{"compound": "RhTaO₄", "space_group": "I4₁md", "method": "strained cells' levels (r2SCAN, without spin-orbit coupling)", "valence-band deformation potential [eV]": 2.9}
{"compound": "InS", "space_group": "P6₃/mmc", "system": "temperature: 900, bands: hse06, carriers: holes, doping: 19", "method": "strained cells' levels (r2SCAN, without spin-orbit coupling)", "valence-band deformation potential [eV]": 2.7}